First-principles data

KH in #225 by BEEF-vdW → volume of the conventional unit cell 190.7 Å³, number of formula units Z 4, volume per atom 23.84 Å³
YSc2N3 in #47 by PBE → conventional cell volume (12 atoms) 151.9 Å³
BaAg3Sb2 in #12 by r2SCAN → unit cell volume 626.9 Å³, number of formula units Z 4, volume per atom 26.12 Å³
V5SiO8 in #216 by r2SCAN+U → volume of the conventional unit cell (56 atoms) 581.8 Å³
Cs2AgAuH6 in #139 by r2SCAN → unit-cell volume 376.6 Å³, number of formula units Z 2
FeRhF in #10 by r2SCAN → conventional cell volume 73.92 Å³, number of formula units Z 2
NaNi2O4 in #166 by r2SCAN+U → unit cell volume (hexagonal axes) 459.1 Å³, number of formula units Z 6, volume per atom 10.93 Å³
orthorhombic MoGe2 by PBEsol → unit cell volume 185.7 Å³, number of atoms in the cell 12
ZnAl2TaS6 in #14 by r2SCAN+rVV10 → volume of the conventional unit cell (40 atoms) 788.0 Å³
Rb2K2AuBr2Cl in P2/m by LDA → volume of the conventional unit cell 264.5 Å³, number of atoms in the cell 8
BaFeBr4 in P-421c by r2SCAN → unit cell volume (Z = 2) 407.9 Å³
YRh3Tl2 in C2/m by r2SCAN → unit cell volume 217.2 Å³, number of formula units Z 2
Al20AsN19 in #6 by r2SCAN → volume of the unit cell 434.4 Å³, number of atoms in the cell 40
La2BeO4 in #139 by r2SCAN → conventional cell volume 170.9 Å³, number of formula units Z 2
PbGa2H2 in P-3m1 by PBEsol → cell volume V 75.04 Å³, number of atoms in the cell 5, volume per atom 15.01 Å³
MgHgSeTe in #25 by r2SCAN → unit-cell volume (4 atoms) 124.7 Å³, volume per atom 31.18 Å³
CdP2 in #194 by r2SCAN → unit cell volume (Z = 2) 133.1 Å³
HfGe3O8 in P-42m by SevenNet-l3i5 (machine-learned potential) → volume of the conventional unit cell (Z = 1) 124.8 Å³
inverse perovskite Sc3InN by PBEsol → volume of the conventional unit cell (5 atoms) 86.33 Å³, volume per atom 17.27 Å³
TlInS3 in #160 by PBE+D3(BJ) → unit cell volume (hexagonal axes) 335.2 Å³, number of atoms in the cell 15
ZnN4H8Cl2 in #12 by r2SCAN+rVV10 → cell volume V (Z = 2) 275.1 Å³
LiBiSe2 in #141 by r2SCAN → unit cell volume (16 atoms) 391.8 Å³, volume per atom 24.49 Å³
LiThNTe in #166 by r2SCAN+D4 → unit cell volume (hexagonal axes, Z = 6) 512.5 Å³
Nb2PtPd3 in #25 by BLYP → cell volume V 100.4 Å³, number of atoms in the cell 6
MgScIrPt in #216 by PBEsol → volume of the unit cell 252.7 Å³, number of atoms in the cell 16, volume per atom 15.79 Å³
CaSi in #225 by PBE+D3(BJ) → unit cell volume (8 atoms) 214.6 Å³
Ga4As3P in #215 by PBEsol+D3 → conventional cell volume 176.1 Å³, number of formula units Z 1
InGaAsSb in #160 by PET-OMat-S (machine-learned potential) → unit cell volume (hexagonal axes, 12 atoms) 357.7 Å³
kotoite (Mg3(BO3)2) by B3LYP → conventional cell volume (Z = 2) 207.9 Å³, volume per atom 9.450 Å³
zinc blende MgTe by rev-vdW-DF2 → volume of the conventional unit cell (Z = 4) 270.7 Å³
ErCl3 in #155 by vdW-DF3-opt2 → unit cell volume (hexagonal axes) 674.6 Å³, number of formula units Z 6
Ta2NbGe6 in #21 by LDA → cell volume V (Z = 2) 279.8 Å³